DFT results

compound  symmetry  method  remark  result
CoPd2Ni2  I4mm  EAM (force field)  -  volume of the conventional unit cell 127.3 Å³; number of formula units Z 2; volume per atom 12.73 Å³
ordered Mg2Si0.5Ge0.5  R-3m, #166  GGA-PBE  -  volume of the conventional unit cell (hexagonal axes) 390.6 Å³; number of atoms in the cell 18
sudburyite (PdSb)  -  optB88-vdW  -  volume of the conventional unit cell (4 atoms) 84.95 Å³
AlSr2Zn3  P-6m2, #187  LDA  -  volume of the conventional unit cell 140.8 Å³; number of atoms in the cell 6
nantokite (ClCu)  -  r²SCAN  -  volume of the conventional unit cell (Z = 4) 154.4 Å³; volume per atom 19.30 Å³
Al2Cu2SSe3  C2, #5  rVV10+U  -  volume of the conventional unit cell 349.8 Å³; number of formula units Z 2
Cu2HfZr3  P4mm, #99  r²SCAN  -  volume of the conventional unit cell 114.7 Å³; number of formula units Z 1
CaGaLiN2  P21/c, #14  r2SCANh  -  volume of the conventional unit cell (20 atoms) 232.8 Å³
Ta2NiAs  P21/m  GGA-PBEsol  -  volume of the conventional unit cell (Z = 2) 119.7 Å³
Cs8O  Fm-3m  r²SCAN  -  volume of the conventional unit cell (Z = 4) 3357 Å³
Cr2SiO4  Fddd  PBE+U  -  volume of the conventional unit cell (Z = 8) 650.7 Å³
Cs2TlNiO4  P-1  r2SCAN+U  -  volume of the conventional unit cell 418.1 Å³; number of formula units Z 2
C6NaNb9Se6  P-31m, #162  r²SCAN  -  volume of the conventional unit cell (22 atoms) 363.9 Å³
AlMo3Zr2  P63/mmc, #194  r²SCAN  -  volume of the conventional unit cell (Z = 2) 214.7 Å³
TaNb3O10  Cm  GGA-PBEsol  -  volume of the conventional unit cell 385.1 Å³; number of formula units Z 2
GePb2Te4Zn  Cmmm, #65  PET-OMat-S (machine-learned potential)  -  volume of the conventional unit cell (16 atoms) 505.9 Å³
Sn  I-43m  r2SCAN+rVV10  -  volume of the conventional unit cell (46 atoms) 1756 Å³; volume per atom 38.17 Å³
GaLiO2  P4mm, #99  rev-vdW-DF2  -  volume of the conventional unit cell (4 atoms) 54.34 Å³
CoPtNiSi3  Pmm2  r²SCAN  -  volume of the conventional unit cell 80.99 Å³; number of formula units Z 1; volume per atom 13.50 Å³
Cu4Mo  I4/m, #87  PET-OMat-S (machine-learned potential)  -  volume of the conventional unit cell 127.8 Å³; number of atoms in the cell 10; volume per atom 12.78 Å³
Bi2MnO4  P42/mbc, #135  r2SCAN+rVV10  -  volume of the conventional unit cell 457.2 Å³; number of atoms in the cell 28
InMnGaF6  P312  GGA-PBEsol  -  volume of the conventional unit cell (Z = 1) 146.2 Å³
zircon-type BiO4V  -  LDA  -  volume of the conventional unit cell (Z = 4) 340.0 Å³
AlAs2Ga2Sb  I-4m2, #119  GGA-PBE  -  volume of the conventional unit cell 308.1 Å³; number of formula units Z 2
Sc4OsCl4  C2/c  r²SCAN  -  volume of the conventional unit cell (36 atoms) 789.8 Å³
Cu2S  Fm-3m, #225  PET-OMat-S (machine-learned potential)  -  volume of the conventional unit cell 172.6 Å³; number of formula units Z 4
AuRbSe3  C2/c, #15  r2SCAN+rVV10  -  volume of the conventional unit cell (Z = 4) 592.0 Å³
Bi2NiZr6  P-62m, #189  GGA-PBEsol  -  volume of the conventional unit cell (Z = 1) 193.5 Å³; volume per atom 21.50 Å³
N2O2Pt  R-3m, #166  LDA  doubtful: it relaxed to a cell whose proportions differ from the given one's by over 8%  volume of the conventional unit cell (hexagonal axes, 15 atoms) 190.8 Å³
Dy2InSe  P63/mmc  r²SCAN  -  volume of the conventional unit cell (8 atoms) 212.2 Å³
L12 Ni3Ge  Pm-3m  r²SCAN  -  volume of the conventional unit cell (4 atoms) 44.09 Å³; volume per atom 11.02 Å³
MoReS4  P-6m2, #187  PBE+D3(BJ)  -  volume of the conventional unit cell 101.8 Å³; number of formula units Z 1